formula & symmetry & method & colour parameter L* & a* value & yellowness (b*) & C*$_{ab}$ \\
\hline
As4 Ba2 Ga2 In1 & C2/m, No. 12 & r2SCAN+rVV10 & 68 & -1 & -6 & 6 \\